Simulation summary

r2SCAN+rVV10 gives Rb6MnS4 [P63mc, no. 186] a hull distance of 0.0 meV atom⁻¹, an atomization energy per atom of 3.18 eV per atom and a theoretical density of 3.25 g/cm3.
r2SCAN gives CaAs2O6 [C2/c, no. 15] a hull distance of 80 meV atom⁻¹, an atomization energy per atom of 4.62 eV per atom and a theoretical density of 4.40 g/cm3.
r2SCAN gives Cu4TiSe4 [I-42m, no. 121] a hull distance of 0.0 meV atom⁻¹, an atomization energy per atom of 3.96 eV per atom and a theoretical density of 5.78 g/cm3.
r2SCAN+rVV10 gives SrSbS2I [P21/m] a hull distance of 31 meV atom⁻¹, an atomization energy per atom of 3.70 eV per atom, a theoretical density of 4.00 g/cm3 and a SOC-corrected formation energy of -1.219 eV per atom.
r2SCAN gives Na3LiBe2F8 [P21/c] a hull distance of 0.0 meV atom⁻¹, an atomization energy per atom of 4.66 eV per atom and a theoretical density of 2.69 g/cm3.
r2SCAN+rVV10 predicts that alfredopetrovite (Al2(SeO3)3·6H2O) has a hull distance of 2 meV atom⁻¹, an atomization energy per atom of 4.08 eV per atom and a theoretical density of 2.60 g/cm3.
r2SCAN+rVV10 predicts that Cs2PuSe2Cl2 [I4/mmm, no. 139] has a hull distance of 99 meV atom⁻¹, an atomization energy per atom of 3.85 eV per atom, a theoretical density of 4.69 g/cm3 and a SOC-corrected formation energy of -1.962 eV per atom.
r2SCAN+U predicts that VSb2O5 [Pnma, no. 62] has a hull distance of 15 meV atom⁻¹, a theoretical density of 5.16 g/cm3 and a SOC-corrected formation energy of -1.858 eV per atom. Experimentally, VSb2O5 (Pnma) has a density of 5.26 g/cm³ (stibivanite-2O, calculated from X-ray cell).
r2SCAN+rVV10 gives CuC3N3H4Br [P-1, no. 2] a hull distance of 232 meV atom⁻¹, an atomization energy per atom of 4.45 eV per atom and a theoretical density of 2.66 g/cm3.
r2SCAN+rVV10 gives SnGe2As3 [C2/m, no. 12] a hull distance of 30 meV atom⁻¹, an atomization energy per atom of 3.50 eV per atom, a theoretical density of 5.38 g/cm3 and a SOC-corrected formation energy of -0.038 eV per atom.
r2SCAN+U predicts that BiCrGeO6 [P42nm, no. 102] has a hull distance of 97 meV atom⁻¹, a theoretical density of 7.25 g/cm3 and a SOC-corrected formation energy of -1.621 eV per atom.
r2SCAN gives Y4Ti3SnO14 [R-3m, no. 166] a hull distance of 10 meV atom⁻¹, an atomization energy per atom of 6.79 eV per atom, a theoretical density of 5.31 g/cm3 and a SOC-corrected formation energy of -3.442 eV per atom.